When Ba5Si8O21 [C2/c, #15] is calculated with r²SCAN, the ΔH_f is -3.19 eV/atom.

When Cu2CdSiSeS3 [Cm, #8] is calculated with r²SCAN (remark: signs depend on the cell's orientation), the linear electro-optic coefficient r51 is -1.83 pm/V, the linear electro-optic coefficient r13 is -1.44 pm/V, the linear electro-optic coefficient r42 is 1.31 pm/V, the linear electro-optic coefficient r23 is 0.78 pm/V, the linear electro-optic coefficient r11 is -0.50 pm/V and the linear electro-optic coefficient r33 is -0.42 pm/V.

When holes in Ba4ZrO6 [R-3c, #167] is calculated with r²SCAN + spin-orbit coupling, the (S²σ/τ)_max at room temperature is 5.1 ×10¹⁰ W/(m K² s), the (S²σ/τ)_max at T = 600 K is 10 ×10¹⁰ W/(m K² s) and the (S²σ/τ)_max at T = 900 K is 13 ×10¹⁰ W/(m K² s).

When ZrTaCr4 [F-43m, #216] is calculated with r²SCAN, the DOS at the Fermi level is 0.53 per eV per atom.

When K2VBr4F2 [I4/mmm] is calculated with r²SCAN+U+rVV10, the energy offset ΔE to the next same-spin valence band is 0.26 eV.

We ran r²SCAN on YCu5 [F-43m, #216] and found that its per-atom electron population of the occupied Y(4d) states is 2.6, its band center ε_4d − E_F of occupied Y states is -2.70 eV, its per-atom electron population of the occupied Cu(3d) states is 9.7 and its band center ε_3d − E_F of occupied Cu states is -3.09 eV.

We ran r²SCAN + spin-orbit coupling on holes in magnesium orthotellurate (Mg3TeO6) [R-3, #148] (remark: The holes are so heavy that they may hop rather than move in bands, which the calculation assumes) and found that its S (900 K, doping 1e+18 cm⁻³) is 849 uV/K, its S (900 K, doping 1e+19 cm⁻³) is 651 uV/K, its S (900 K, doping 1e+20 cm⁻³) is 452 uV/K and its S (900 K, doping 1e+21 cm⁻³) is 253 uV/K.

When ordered Mg0.8Zn0.2Te [R-3m, #166] is calculated with GGA-PBEsol, the volume is 25.2 A^3/atom.

We ran r²SCAN on InGa2AlN2As2 [Pm, #6] and found that its ΔH_f is -0.27 eV/atom.

When copper aluminate spinel is calculated with AM05, the site-resolved spin magnetic moment of Cu is 0.61 μ_B.

When Ni7SiAs2P2 [I4/mmm, #139] is calculated with r²SCAN, the σ_abs/V for a small spherical nanoparticle in water at λ = 400–700 nm is 15 μm²/μm³ and the σ_abs/V for a small spherical nanoparticle in water at λ = 700–1350 nm is 3.3 μm²/μm³.

When AgCu3Ni2Sn2 [R-3m, #166] is calculated with BEEF-vdW, the mean density of states in a window of roughly ±0.2 eV centred on E_F is 0.360 states/eV per atom.

We ran r²SCAN+U+rVV10 on Tl2Mn2Cl7 [C2/m, #12] and found that its maximum spin moment within an atomic sphere is 4.09 μ_B.

We ran r²SCAN + spin-orbit coupling on Se2S [P1] (remark: The undoped crystal's own electrons and holes change the coefficient by 10 μV/K or more up to 10¹⁸ per cm³ at 900 K, and the second set's often at heavier doping and lower temperature too. Those values hang on the gap, and on giving electrons and holes the same relaxation time. r2SCAN usually makes a gap too narrow. HSE06 gives these bands a gap of 1.95 eV) and found that its n_i(900 K) is 5.4e+16 cm⁻³.

We ran r²SCAN+rVV10 on a (100) slab of zinc indium telluride (ZnIn2Te4) [I-4, #82] (top layer Te, then Te and ZnIn2) and found that its energy of occupied surface states above the valence band maximum is 0.32 eV and its direction-averaged surface stress (tensile positive) is 0.1 N/m.

When Fe on La's site in La2Si2O7 [P1] (site 1a at 0.06 0.53 0.48, in the growth that favours it most) is calculated with r²SCAN with HSE06 band edges (remark: further charges may be stable), the defect formation energy of the -1 charge state for E_F at the valence band edge is 4.39 eV, the defect formation energy of the -2 charge state for E_F at the valence band edge is 9.62 eV and the defect formation energy of the -3 charge state for E_F at the valence band edge is 15.96 eV.

Experiment gives Ca4O(PO4)2 (P21) a refractive index of 1.656 (at 589 nm, greatest principal value). When Ca4O(PO4)2 [P21] is calculated with HSE, the optical dielectric constant is 2.72, the index of refraction is 1.65, the Δn is 0.008, the reflectance in the transparent region below the gap is 0.060 and the electronic polarizability is 17.1 Å³ per formula unit.

When Ba2Sr2SbBr5 [Immm, #71] is calculated with r²SCAN, the static dielectric constant ε_0 is 8.4.

When CoNiCuGa [F-43m, #216] is calculated with r²SCAN (remark: metallic, and in good metals electrons carry most of the heat), the B/G is 2.69, the speed of sound (longitudinal) is 5.27 km s⁻¹, the transverse sound velocity is 2.63 km s⁻¹, the Debye-averaged speed of sound is 2.95 km s⁻¹, the Debye temp. is 388 K and the glass limit of κ_lat is 1.1 W/mK.

We ran r²SCAN+U on Ca2CrNbO6 [I4/m, #87] and found that its Néel point is 35 K, its mean-field transition temperature T_MF is 55 K, its paramagnetic Curie temperature θ_p is -112 K, its spin-wave bandwidth is 13 meV, its fastest spin-wave speed is 7.9 km s⁻¹ and its lowest magnon propagation speed is 3.2 km s⁻¹.

When Hf3Pt4Sb4 [I-42m] is calculated with r²SCAN, the ΔH_f is -0.96 eV/atom.

When Fe3NiPd12 [P4/mmm, #123] is calculated with r²SCAN, the saturation magnetic polarisation J_s is 0.78 T and the P(E_F) is -57 %.

When K3NaRu2O8 [C2/c, #15] is calculated with r²SCAN, the largest atom-resolved magnetic moment is 0.79 μ_B, the saturation magnetic polarisation J_s is 0.00 T and the energy of the lowest non-ferromagnetic order relative to the ferromagnetic state is -5 meV per magnetic atom.

When a 2D sheet of FeNb2S6 [C2/m, #12] (2 layers) is calculated with HSE (remark: doubtful: the cells may be in different spin or electronic states, so their differences needn't come from the stated change), the work function Φ is 5.66 eV.